Calculated properties

Within SevenNet-0 (machine-learned potential), CsAu2RhCl6 (space group R-3, no. 148) (at 6 GPa) is found to have a volume per atom of 23 Å3/atom. Within r²SCAN, CuIn2SeS3 (space group P1) is found to have a vibrational free energy at 50 K of 31 meV/atom, a vibrational free energy at 100 K of 26 meV/atom, a vibrational free energy at 200 K of 5 meV/atom, a vibrational free energy at 298 K of -27 meV/atom, a vibrational free energy at 600 K of -167 meV/atom and a vibrational free energy at 1000 K of -412 meV/atom. VMnGa (space group I4mm, no. 107) was studied in r²SCAN, where its volume per atom equals 12 Å3/atom. Ba2MnTeSe2 (space group Pnma, no. 62) (at T = 300 K) was studied in r2SCAN+rVV10, where its κ_lat (a axis) equals 1.6 W/(m·K), its phonon thermal conductivity along b equals 2.1 W/(m·K) and its κ_L along c equals 1.4 W/(m·K).